r2SCAN run on rhombohedral CrMn3Na3S8 in R-3m finished: volume of the unit cell (hexagonal axes, Z = 3) = 857.7 Å³
SevenNet-0 (machine-learned potential) run on orthorhombic V3KRb2Cl18 in Imm2 finished: volume of the unit cell (48 atoms) = 1519 Å³